First-principles data

B1 BaS, (111) biaxial strain, ε_∥ = +1.5%, ε_⊥ = 0
functional: GLLB-SC
conduction-band effective mass: 0.48 m₀

stannite-type CuZn2GaS4
functional: r2SCAN meta-GGA
calculated bandgap energy: 1.75 eV